r2SCAN gives La2IrGa7 (space group P-4m2) an ε2^inter(0.5 eV) of 59, an ε2^inter(0.75 eV) of 48, an ε2^inter(1 eV) of 44, an ε2^inter(1.25 eV) of 33, an ε2^inter(1.5 eV) of 34 and an ε2^inter(2 eV) of 34.
r2SCAN with HSE06 band edges predicts that N on O's site in Sr2BiScO6 (space group P21/c) (site 4e at 0.33 0.21 0.04, in the growth that favours it most) has a defect formation energy at the valence band maximum (q = +3) of -0.16 eV, a defect formation energy at the valence band maximum (q = +2) of 0.94 eV, a defect formation energy at the valence band maximum (q = 0) of 4.68 eV and a defect formation energy at the valence band maximum (q = -1) of 6.94 eV.
r2SCAN gives Ta2HfB6 (space group P6/mmm) a Vzz at the Hf nucleus of 7.63 ×10²¹ V/m², a hafnium electric field gradient (EFG) asymmetry parameter of 0.00, a magnitude of the Hf quadrupole coupling constant of 622 MHz, a maximum hafnium nuclear quadrupole resonance (NQR) frequency of 133 MHz, a Vzz at the Ta nucleus of 11.2 ×10²¹ V/m² and a tantalum electric field gradient (EFG) asymmetry parameter of 0.00.
r2SCAN predicts that CuIrCa (space group Imma) has a Fermi-level density of states g(EF) in the presence of SOC of 0.62 per eV per atom and a cohesive energy with SOC of 4.49 eV per atom.
r2SCAN predicts that Al3Mn (space group I4/mmm) has a largest atomic magnetic moment of 2.91 μ_B, a net magnetization of 0.00 T, a magnitude of the spin polarization at the Fermi level of 0.00 % and an energetic preference for ferromagnetism over the lowest-lying alternative ordering of -41 meV per magnetic atom.
r2SCAN predicts that Ag5Zn2In2 (space group P-1) has a ΔHf of 0.03 eV per atom.
r2SCAN+rVV10 gives Ag2EuTe2 (space group P-3m1) an opposite-spin valence band edge below the VBM of 1.13 eV and an energy of the other spin channel's band edge above the conduction band minimum of 0.17 eV.
PET-OMat-S (machine-learned potential) predicts that a V_As× center (site 1 of 3) in Cu3MgSr2As4 (space group P-4m2) (40-atom host supercell, chemical potentials taken from the elemental phases) has a defect formation enthalpy ΔHf of 0.67 eV.
r2SCAN+U gives FeSr3SbO7 (space group I4mm) a ΔHf of -2.54 eV per atom.
r2SCAN+rVV10 gives TaCr3Ag2S8 (space group R-3m) a calculated widest DOS gap near the Fermi level EF of 0.209 eV and a calculated gap between the highest occupied and lowest unoccupied levels of 0.209 eV.
r2SCAN predicts that Cu3RbS2 (space group C2/m) has a static εr of 13.0.
r2SCAN+rVV10 gives IrSi (011)/SrO (100) a shortest nearest-neighbor distance across the interface of 1.72 Å and an interface dipole potential step ΔV of 3.48 eV.
r2SCAN+rVV10 predicts that a (10-12)-oriented surface of Ru2Y (space group P6_3/mmc) has a work function of 3.50 eV.
r2SCAN+rVV10 predicts that C18H20CuN6O8 (space group P-1) has a C11 of 30.9 GPa, a C12 of 11.2 GPa, a C13 of 25.6 GPa, a C22 of 26.9 GPa, a C23 of 26.0 GPa and a C33 of 152 GPa.
PBEsol gives CdGa2O4 (space group P-42m) a static εr of 8.2.
r2SCAN+rVV10 gives ZrSi2 (010)/SrGd2O4 (001) (remark: this method failed a lab check: work of separation) an ideal work of separation (W_sep) of 1.73 J m⁻².
r2SCAN gives Cu2CaGe2 (space group I4/mmm) an occupation n_3d per Cu atom of 9.7, a normalized first moment of the occupied Cu 3d projected density of states about EF of -3.35 eV, an occupation n_4s per Ge atom of 1.5, a normalized first moment of the occupied Ge 4s projected density of states about EF of -8.88 eV, an occupation n_4p per Ge atom of 3.5 and a normalized first moment of the occupied Ge 4p projected density of states about EF of -3.06 eV.
PBEsol+DMFT gives a (100)-oriented surface of Cu2NiMn (space group I-4m2) (3.6 Å thick layer) a largest screened d-shell local moment in the paramagnetic phase of 3.954 μ_B and a maximum equal-time d-shell moment of 4.021 μ_B.
PBEsol predicts that aluminum niobate (space group P2/c) has an atomic volume of 10.0 Å3/atom.
rVV10 gives TiHfSe4 (space group P2/m) an atomic volume of 24.1 Å3/atom.
r2SCAN predicts that CGe2Si5 (space group R3m) has a DOS within ~0.2 eV of EF of 0.059 states/eV per atom.
Experimentally, Na3MoCl6 (P-31c) has a refractive index of 1.662 (single crystal, greatest principal value, grain section value) and a refractive index of 1.646 (single crystal, least principal value, grain section value). r2SCAN+U+rVV10 shifted to the HSE06 gap predicts that sodium hexachloromolybdate(III) (space group P-31c) has a refractive index at 589 nm (E ⊥ c) of 1.78 and a c-axis refractive index at 589 nm of 1.79.
r2SCAN gives Ag7Ge (space group Fm-3m) ((001)-plane biaxial strain: +1%) a DOS within ~0.2 eV of EF of 0.266 states/eV per atom, an E(ε) − E(0) of 0.742 meV atom⁻¹ and a mean biaxial stress (tension positive) of 0.739 GPa.
r2SCAN+rVV10 gives R32 Ni3Se2(10-11) on I41md NbAs(001) a shortest nearest-neighbor distance across the interface of 2.42 Å.